DFT-r2SCAN predicts that hexagonal ZnGa11 in P6/mmm has a ΔEf of 0.16 eV/atom.
r2SCAN+rVV10 predicts that LiAuIn2Se4 in I-42m has a distance to the convex hull of 63 meV/atom, an energy of cohesion of 3.37 eV/atom, a mass per unit volume of 5.92 g/cm3 and a heat of formation with spin-orbit effects included of -0.669 eV/atom.